* MnBiO4 [I4_1/amd], spins 90° spiral: DFT (PBEsol) average nearest-neighbor distance 1.815 Å
* Na2TlSbSe4 [I-42m], on the lattice of Na2TlPSe4: r2SCAN meta-GGA average nearest-neighbor distance 2.670 Å, mean distance between the antimony site and the 4 closest atoms 2.476 Å